Calculated properties

With DFT (r2SCAN), we obtain for Bi2CuPd5 in Pmma a unit-cell volume of 273.0 Å³ and a number of formula units Z of 2. Calculations on SnNiMg14 in Amm2 with DFT (r2SCAN) yield a unit-cell volume (32 atoms) of 680.6 Å³. Calculations on Li2RbAs in Fm-3m with DFT-LDA yield a unit-cell volume of 326.6 Å³, a number of atoms in the cell of 16 and a volume per atom of 20.41 Å³. Calculations on Ag2K in Imma with HISS yield a unit-cell volume (12 atoms) of 340.0 Å³. Calculations on Ni6Pd3Fe2Mn in Pm with PET-OMat-S (machine-learned potential) yield a unit-cell volume of 149.0 Å³ and a number of formula units Z of 1. With DFT (r2SCAN), we obtain for TiThO4 in P21/c a unit-cell volume (Z = 4) of 302.2 Å³. Calculations on CuGe4 in P3121 with DFT (r2SCAN) yield a unit-cell volume of 269.8 Å³ and a number of formula units Z of 3. With rVV10, we obtain for VNbSe4 in Pm a unit-cell volume of 132.4 Å³ and a number of formula units Z of 1. With DFT (r2SCAN), we obtain for BiSnHgSb in P-3m1 a unit-cell volume (Z = 2) of 280.5 Å³. With DFT (PBEsol), we obtain for Mg2Be2Se3S in Cm a unit-cell volume of 324.1 Å³ and a number of atoms in the cell of 16. With r2SCAN+rVV10, we obtain for CsSb in I41/a a unit-cell volume (Z = 16) of 1442 Å³. With DFT (r2SCAN), we obtain for B20 rhodium silicide in P213 a unit-cell volume of 102.7 Å³, a number of atoms in the cell of 8 and a volume per atom of 12.83 Å³. With DFT (r2SCAN), we obtain for Al2ScCON in R-3m a unit-cell volume (hexagonal axes) of 400.3 Å³ and a number of formula units Z of 6. With MACE-MPA-0 (machine-learned potential), we obtain for Ru2SrBaO6 in Fm-3m a unit-cell volume of 521.0 Å³, a number of formula units Z of 4 and a volume per atom of 13.02 Å³. With DFT (r2SCAN), we obtain for CaB2C2 in I4/mcm a unit-cell volume of 211.2 Å³, a number of atoms in the cell of 20 and a volume per atom of 10.56 Å³. Calculations on CrSr2N3 in Cmcm with DFT (r2SCAN) yield a unit-cell volume of 390.2 Å³, a number of formula units Z of 4 and a volume per atom of 16.26 Å³. Calculations on hcp yttrium with MEAM (force field) yield a unit-cell volume (2 atoms) of 66.35 Å³. Calculations on LiSnP in P3m1 with vdW-DF-C09 yield a unit-cell volume of 67.39 Å³, a number of atoms in the cell of 3 and a volume per atom of 22.46 Å³. With DFT (r2SCAN), we obtain for Al2Mg3 in P4132 a unit-cell volume of 394.4 Å³, a number of formula units Z of 4 and a volume per atom of 19.72 Å³. With DFT (r2SCAN), we obtain for Cd3HgSTe3 in P3m1 a unit-cell volume of 261.8 Å³ and a number of formula units Z of 1. With DFT (PBEsol), we obtain for AgAu6 in C2/m a unit-cell volume of 237.0 Å³ and a number of formula units Z of 2. With DFT (PBE), we obtain for HgInNaEu in P4/nmm a unit-cell volume (Z = 2) of 225.3 Å³. Calculations on AlIn3Sb3As in Pm with PET-OMat-S (machine-learned potential) yield a unit-cell volume of 263.7 Å³ and a number of formula units Z of 1. Calculations on Ti3HfLa4O14 in R-3m with DFT (r2SCAN) yield a unit-cell volume (hexagonal axes) of 870.5 Å³, a number of formula units Z of 3 and a volume per atom of 13.19 Å³.